Am1 P2 S7 Tl2 [C2/m] by r²SCAN+rVV10 -> volume of the unit cell 1187 Å³, number of atoms in the cell 48, volume per atom 24.72 Å³
Cd1 Cu4 S8 Sn2 Zn1 [P-42m] by PET-OMat-S (machine-learned potential) -> unit-cell volume (16 atoms) 336.4 Å³
As1 Au2 Ca2 Sb1 [P3m1] by r2SCAN meta-GGA -> volume of the unit cell (6 atoms) 143.3 Å³
Co1 Ru7 [Fm-3m] by r²SCAN+rVV10 -> cell volume V (Z = 4) 418.0 Å³
Pb1 Se3 Sn2 [Immm] by r²SCAN+rVV10 -> unit-cell volume 329.8 Å³, number of formula units Z 2
Ir1 Si1 Y1 [Pnma] by PET-OMat-S (machine-learned potential) -> unit-cell volume (12 atoms) 216.8 Å³
LaMg5 [F-43m] by r²SCAN+SOC -> cell volume V 626.5 Å³, number of formula units Z 4
Cl3 H4 N1 Pb1 [R3] by r2SCAN meta-GGA -> unit cell volume (hexagonal axes, 27 atoms) 528.5 Å³
vacancy-ordered double perovskite Cs2WCl6 [Fm-3m] by DFT (PBEsol) -> unit cell volume (Z = 4) 1037 Å³
MgLa2SnO6 [R-3] by SCAN -> volume of the unit cell (hexagonal axes) 384.5 Å³, number of atoms in the cell 30, volume per atom 12.82 Å³
Hf2ZrWN4 [Cmmm] by PET-OMat-S (machine-learned potential) -> volume of the unit cell 181.8 Å³, number of atoms in the cell 16, volume per atom 11.36 Å³
Fe1 Mn1 Na1 O6 Os1 [R3] by r2SCAN meta-GGA -> unit-cell volume (hexagonal axes) 314.7 Å³, number of atoms in the cell 30, volume per atom 10.49 Å³
HgAs2O6 [P-31m] by r2SCAN meta-GGA -> conventional cell volume 103.5 Å³, number of formula units Z 1, volume per atom 11.50 Å³
AgPt [P4/mmm] by PET-OMAD-S (machine-learned potential) -> unit cell volume 31.31 Å³, number of atoms in the cell 2, volume per atom 15.66 Å³
Cr1 Ir2 Zn1 [P4/mmm] by r2SCAN meta-GGA -> cell volume (Z = 1) 53.26 Å³
Mg4SnSiO8 [P2/m] by MACE-MPA-0 (machine-learned potential) -> unit-cell volume (14 atoms) 145.7 Å³, volume per atom 10.41 Å³
NbRuCoAl [Pmmm] by HSE06 hybrid DFT -> cell volume 56.28 Å³, number of atoms in the cell 4, volume per atom 14.07 Å³
zinc-blende AlN by rev-vdW-DF2 -> unit cell volume (Z = 4) 84.64 Å³, volume per atom 10.58 Å³
Mn1 Si1 Ta4 [P4/mcc] by DFT (PBEsol) -> volume of the conventional unit cell 189.9 Å³, number of formula units Z 2
RuN4 [P-1] by DFT (PBEsol) -> volume of the unit cell (Z = 1) 41.18 Å³
Hg2W2O7 [P-1] by r2SCAN meta-GGA -> cell volume (22 atoms) 362.8 Å³, volume per atom 16.49 Å³
awaruite (FeNi$_3$) by PET-OMat-S (machine-learned potential) -> volume of the unit cell (Z = 1) 44.03 Å³
Br3 Cl3 N2 Y4 [Cm] by SevenNet-l3i5+D3(BJ) (machine-learned potential) -> volume of the unit cell 574.0 Å³, number of atoms in the cell 24
Ta3NbC4 [Fmm2] by DFT (PBEsol) -> unit cell volume 362.3 Å³, number of formula units Z 4
PbS2O6 [R-3] by r²SCANh -> cell volume V (hexagonal axes, Z = 3) 467.4 Å³, volume per atom 17.31 Å³
Au1 Ba1 O4 [P-1] by r2SCAN meta-GGA -> conventional cell volume (12 atoms) 191.4 Å³, volume per atom 15.95 Å³
Pb1 Pt1 Ti1 [F-43m] by HSE06 hybrid DFT -> unit cell volume 245.8 Å³, number of formula units Z 4, volume per atom 20.48 Å³
Si3 Sn1 Sr2 Zn4 [P-4m2] by PET-OMAD-S (machine-learned potential) -> cell volume 198.0 Å³, number of formula units Z 1, volume per atom 19.80 Å³
C2 Cr4 La3 Lu1 Si4 [Amm2] by r2SCAN meta-GGA -> cell volume 498.7 Å³, number of atoms in the cell 28, volume per atom 17.81 Å³
Co1 Ni1 Si1 [Pnma] by PET-OMat-S (machine-learned potential) -> volume of the conventional unit cell (12 atoms) 129.6 Å³
zinc-blende GaP [F-43m] by LAK -> unit cell volume (8 atoms) 168.0 Å³
O12 Pu1 Sb4 [Im-3] by r2SCAN meta-GGA -> cell volume 440.0 Å³, number of atoms in the cell 34